Calculated properties

Task: estimate the PET-OMat-S (machine-learned potential) result for Sn2Ge5Si [P3m1].
Answer: volume of the conventional unit cell 211.8 Å³ and number of formula units Z 1

Q: What does r²SCAN+rVV10 give for Ge3MoO6 [C2/c]?
A: The conventional cell volume is 1219 Å³ and the number of atoms in the cell is 80.

Q: What does DFT (r2SCAN) give for the thallium protactinium oxide TlPaO4 [C2/c]?
A: The volume of the conventional unit cell (24 atoms) is 324.0 Å³.

Task: estimate the rev-vdW-DF2 result for the indium gallium oxide InGaO3 [Cmc2_1].
Answer: unit cell volume (Z = 4) 254.0 Å³ and volume per atom 12.70 Å³